Computed values

At the r²SCAN level, Hf3InC2 MAX phase shows a cell volume V (Z = 2) of 190.8 Å³.

At the GGA-PBEsol level, Rh2CuGe [P4/mmm] shows a unit cell volume of 51.95 Å³ and a number of formula units Z of 1.

At the r²SCAN level, Ce2Pt3ZnSi4 [P-4m2] shows a unit cell volume (Z = 1) of 178.5 Å³.

According to r²SCAN, Sc2SiGeO7 [Imma] has a unit cell volume of 424.0 Å³, a number of formula units Z of 4 and a volume per atom of 9.636 Å³.

According to GGA-PBE, AlB2-type TiB2 [P6/mmm] has a volume of the conventional unit cell of 25.70 Å³ and a number of formula units Z of 1.

At the r²SCAN level, V8Cr [I4/mmm] shows a unit-cell volume of 236.7 Å³ and a number of formula units Z of 2.

At the HSE level, Li4Ga4S4TeSe3 [P1] shows a unit cell volume (16 atoms) of 358.1 Å³.

According to GGA-PBEsol, Fe4Co3Pd [P4/mmm] has a conventional cell volume (8 atoms) of 93.25 Å³.

At the r²SCAN+rVV10 level, Cs2TaBr6 [I4/mmm] shows a cell volume V of 612.4 Å³ and a number of atoms in the cell of 18.

According to GFN1-xTB (tight binding), GaAl7P8 [Pm] has a unit-cell volume of 345.2 Å³, a number of formula units Z of 1 and a volume per atom of 21.57 Å³.

According to r²SCAN, CaThNb2O8 [I-4] has a volume of the unit cell of 315.6 Å³, a number of atoms in the cell of 24 and a volume per atom of 13.15 Å³.

According to AM05, RhAgTe4 [P2/m] has a unit cell volume (Z = 1) of 153.0 Å³.

According to PW91, nickel disilicide [Fm-3m] has a unit cell volume of 162.4 Å³ and a number of formula units Z of 4.

At the r²SCAN level, Ti5WMn4 [P4/mmm] shows a unit cell volume of 135.9 Å³ and a number of formula units Z of 1.

At the r²SCAN level, ZrMoPd6 [P63/mmc] shows a cell volume V of 249.0 Å³ and a number of atoms in the cell of 16.

At the r²SCAN+rVV10 level, GaGeS [R-3m] shows a unit-cell volume (hexagonal axes, Z = 6) of 397.7 Å³ and a volume per atom of 22.10 Å³.